Simulation summary

DFT (r2SCAN) predicts that AlInMgO4 in R3m has a conduction-band effective mass of 0.33 mₑ.
DFT-LDA predicts that Se7TeW4 in Cm (+1.2% biaxial strain parallel to (100)) (remark: doubtful) has a conduction-band effective mass of 0.47 mₑ.
DFT (PBEsol) predicts that delafossite CuInO2 in R-3m has a conduction-band effective mass of 0.51 mₑ.
AM05 gives AgScSe2 in P-3m1 a conduction-band effective mass of 0.42 mₑ.
vdW-DF2 gives tetragonal PbTiO3 in P4mm (+2% biaxial strain in the (001) plane) (remark: doubtful) a conduction-band effective mass of 0.81 mₑ.
DFT (PBEsol) gives YScGaN3 in P3m1 (-2.25% biaxial strain in the (0001) plane, other dimensions held) a conduction-band effective mass of 0.33 mₑ.
PBEsol+D3(BJ) gives cubic BP a conduction-band effective mass of 0.31 mₑ. Measurements on BP (F-43m) find an electron mass of 0.67 m_e (zincblende, 300 K).
DFT (r2SCAN) predicts that GaIn2P3 in I-4m2 (keeping the In2AlP3 lattice) has a conduction-band effective mass of 0.10 mₑ.
DFT (r2SCAN) predicts that B3 AlAs has a conduction-band effective mass of 0.31 mₑ. Experiment gives AlAs (F-43m) an electron mass of 0.35 m_e (zincblende, 300 K).
DFT (PBEsol) gives HgF2 in Fm-3m a conduction-band effective mass of 0.26 mₑ.
DFT-LDA gives half-Heusler HfNiSi a conduction-band effective mass of 0.59 mₑ.
DFT (PBEsol) predicts that CaF2 in Fm-3m (at p = 10 GPa) has a conduction-band effective mass of 0.56 mₑ.
DFT (PBEsol) gives Tl2SiF6 in Fm-3m (on the lattice of K2SiF6) a conduction-band effective mass of 0.47 mₑ.
DFT (PBE) gives MgO in Fm-3m (at p = 3 GPa) a conduction-band effective mass of 0.35 mₑ.
TASK gives rutile-type O2Si (at p = 16 GPa) a conduction-band effective mass of 0.50 mₑ. When O2Si (amorphous) is measured, the electron mass is 0.5 m_e (film, tunnelling effective mass, thermally grown thin oxide, Fowler-Nordheim tunnelling).
r2SCAN+rVV10 gives OPb2Se in Pmmn a conduction-band effective mass of 0.76 mₑ.
r2SCAN+D4 predicts that BiBrI2 in Immm has a conduction-band effective mass of 0.18 mₑ.
optB86b-vdW gives Ca2O6SnTi in Pmm2 (remark: doubtful) a conduction-band effective mass of 1.80 mₑ.
DFT (r2SCAN) gives Al2AsSb in P-4m2 (-0.75% biaxial strain parallel to (001)) a conduction-band effective mass of 0.19 mₑ.
DFT-LDA predicts that C2HfSi in R3m (keeping the TiSiC2 lattice) (remark: doubtful) has a conduction-band effective mass of 0.45 mₑ.
DFT (PBE) gives Br3Sc in Pm-3m (remark: doubtful) a conduction-band effective mass of 0.73 mₑ.
DFT (r2SCAN) gives AlSbSeZn in R3m a conduction-band effective mass of 0.15 mₑ.
DFT (r2SCAN) predicts that hexagonal Li3Sb in P63/mmc has a conduction-band effective mass of 0.30 mₑ.
DFT (PBEsol) predicts that N3Rb in P4/mmm has a conduction-band effective mass of 0.62 mₑ.
DFT-LDA gives zinc-blende GaP in F-43m (remark: doubtful) a conduction-band effective mass of 0.30 mₑ. In experiments on it, the electron mass is 0.25 m_e (n-type, cyclotron mass, B along [100], pulsed-field cyclotron resonance).
r2SCAN+rVV10 predicts that AlBN2 in Cm (+1% biaxial strain parallel to (001)) has a conduction-band effective mass of 0.76 mₑ.
vdW-DF-C09 predicts that MgTe in Cmc21 has a conduction-band effective mass of 0.17 mₑ.
RPBE+D3 predicts that β-N4Sn3 in P63/m (remark: doubtful: the gap is so narrow that the bands may be inverted) has a conduction-band effective mass of 0.08 mₑ.
DFT (r2SCAN) predicts that K2PtC2 in P-3m1 has a conduction-band effective mass of 0.26 mₑ.
r2SCAN+rVV10 predicts that ILuO in P4/nmm has a conduction-band effective mass of 1.95 mₑ.
SCAN predicts that AsBGaSb in R3m has a conduction-band effective mass of 0.30 mₑ.
r2SCAN+rVV10 gives Cl4F2SnTl2 in C2/m a conduction-band effective mass of 0.80 mₑ.